Within our DFT code (PBE), Au/ZnSe(3 ML)/GaP(110) is found to have an electron barrier height of 1.69 eV, a base-10 logarithm of the density of mid-gap states of 12.93 per eV and cm² and an interfacial work of separation of 0.808 J m⁻².
the type-A NiSi2/Si interface with Pt first, 1/3 ML Sb in plane 0 and a doping concentration of 3 × 10²⁰ cm⁻³ was studied in VASP (PBE), where its electron barrier height equals 0.176 eV, its depth of E_F in the slab's own bands equals 0.00 eV and its log10 of the p-type specific contact resistivity equals -8.69 Ω cm².